At the r²SCAN level, hexagonal BaLaIn₄ in P6/mmm, No. 191 shows a formation energy per atom of -0.60 eV atom⁻¹.
At the r²SCAN level, orthorhombic WMoRuRh in Pmmm, No. 47 shows a formation energy per atom of -0.06 eV atom⁻¹.
According to r²SCAN, monoclinic Na₂Ho₂B₂TeO₁₀ in P2₁/c, No. 14 has a formation energy per atom of -2.67 eV atom⁻¹.
According to r²SCAN, γ-brass Cu₉In₄ has a formation energy per atom of -0.02 eV atom⁻¹.
At the HSE06+D3(BJ) level, trigonal Bi₂Se₂ICl in P3m1, No. 156 (2 + 2 superlattice) shows a formation energy per atom of -0.66 eV atom⁻¹.
According to SevenNet-l3i5 (machine-learned potential), rhombohedral Li₃PS₃ in R3m, No. 160 has a formation energy per atom of -0.90 eV atom⁻¹.
At the r²SCAN level, Sr8CaCu4Re3O24 in Pm-3m shows a formation energy per atom of -2.26 eV atom⁻¹.
According to r²SCAN, a random alloy of Ga0.633Ru0.367P in F-43m has a formation energy per atom of -0.33 eV atom⁻¹.
At the r²SCAN level, orthorhombic Ti₅WRe₆ in Immm, No. 71 shows a formation energy per atom of -0.45 eV atom⁻¹.
At the r2SCAN+U+rVV10 level, triclinic MnVCl₆ in P1, No. 1 shows a formation energy per atom of -1.38 eV atom⁻¹.
According to PET-OMAD-S (machine-learned potential), tetragonal calcium disulfide in I4/mcm, No. 140 has a formation energy per atom of -1.46 eV atom⁻¹.
At the PBEsol level, trigonal Ta₂TiMoP₄ in P3m1, No. 156 shows a formation energy per atom of -0.99 eV atom⁻¹.
According to r²SCAN, orthorhombic Y₃CBi in Cmcm, No. 63 has a formation energy per atom of -0.71 eV atom⁻¹.
According to r2SCAN+rVV10, monoclinic TlPdNpTe₃ in P2₁/m, No. 11 has a formation energy per atom of -0.71 eV atom⁻¹.
According to HSE06, NaLuS2 in R-3m (remark: doubtful: it includes the strain energy of another functional's geometry) has a formation energy per atom of -2.00 eV atom⁻¹.
According to r²SCAN, orthorhombic CeCrB₄ in Pbam, No. 55 has a formation energy per atom of -0.59 eV atom⁻¹.
At the r²SCAN level, a random alloy of Sc₀.₅Lu₀.₅VO₄ in I4₁/amd, No. 141 shows a formation energy per atom of -3.19 eV atom⁻¹.
According to r2SCAN+rVV10, monoclinic C₈H₅NO₃ in P2₁/c, No. 14 has a formation energy per atom of -0.13 eV atom⁻¹.
At the r2SCAN+rVV10 level, orthorhombic BaIn₂ThBr₈ in Pmmm, No. 47 shows a formation energy per atom of -1.64 eV atom⁻¹.
According to revTPSS, orthorhombic ScLiAlSn in Pmmm, No. 47 (remark: doubtful: it includes the strain energy of another functional's geometry) has a formation energy per atom of -0.49 eV atom⁻¹.
According to HSE06, orthorhombic CoPtNi₃Al₃ in Amm2, No. 38 has a formation energy per atom of -0.47 eV atom⁻¹.
At the r²SCAN level, type-II clathrate Na₃Si₁₇ shows a formation energy per atom of 0.00 eV atom⁻¹.
At the r²SCAN level, Sc8CoIr in P-1 shows a formation energy per atom of -0.30 eV atom⁻¹.
At the r2SCAN+U level, monoclinic Na₂BiMoF₈ in P2/m, No. 10 shows a formation energy per atom of -2.78 eV atom⁻¹.